{"compound": "LaGa2Al", "space_group": "Amm2", "method": "r²SCAN", "computed E_g [eV]": 0.00}
{"compound": "Cmc21 K2S3(100) on Fd-3m Si(100)", "method": "r²SCAN+rVV10", "ideal work of separation [J/m2]": 1.06, "shortest nearest-neighbor distance across the interface [Å]": 2.23, "interface dipole potential step ΔV [eV]": -0.593}
{"compound": "monazite-type CaSeO4", "space_group": "P21/c", "system": "F substituting for O (site 4 of 4), 1 in 16", "method": "r²SCAN+D3(BJ)", "substitution energy [eV]": -0.53}
{"compound": "β-sodium titanium pyrophosphate", "method": "HSE06", "computed smallest direct band-gap energy E_g,dir [eV]": 3.21}
{"compound": "HfBi2CaO6", "space_group": "P-6m2", "method": "B3PW91", "E_onset (α = 10 μm⁻¹) [eV]": 4.146, "R(589 nm) [%]": 16.11, "index of refraction n for 589 nm light": 2.341, "imaginary refractive index (589 nm)": 0.012, "index of refraction n for 193 nm light": 2.619, "imaginary refractive index (193 nm)": 0.810}
{"compound": "Ti3V2WP6O24", "space_group": "R3", "method": "r²SCAN+U", "magnetic moment at the W site [Bohr magnetons]": 1.44}
{"compound": "diamond (carbon)", "system": "substitutional I dopant (I_C)", "method": "r²SCAN with HSE06 band edges", "charge-state transition level (-1/0) referenced to the VBM [eV]": 4.60, "charge-state transition level (-1/0) under the CBM [eV]": 0.70}
{"compound": "Ir3MnBa3O14", "space_group": "Cm", "method": "r²SCAN", "net spin moment [μB per atom]": 0.00}
{"compound": "TiCrIn2F8", "space_group": "P-1", "system": "at 300 K", "method": "r²SCAN+U+rVV10", "median group velocity of heat-carrying phonons along the direction of lowest thermal conductivity [km s⁻¹]": 1.4, "median lifetime of phonons carrying heat along the worst-conducting direction [ps]": 2.4}
{"compound": "BeMgSe2", "space_group": "R3m", "method": "r²SCAN+rVV10", "net spin moment [μB per atom]": 0.00}
{"compound": "wadeite-type SnRb2Si3O9", "system": "at 600 K", "method": "r²SCAN", "median free path of the heat carriers [nm]": 12, "median group speed of heat-conducting phonon modes [km s⁻¹]": 3.0, "median τ of heat-carrying phonons [ps]": 3.2}
{"compound": "K5AmO6", "space_group": "C2/m", "method": "r²SCAN", "VBM offset between the two spin channels [eV]": 1.02, "width of the fully spin-polarized energy window above the CBM [eV]": 0.93}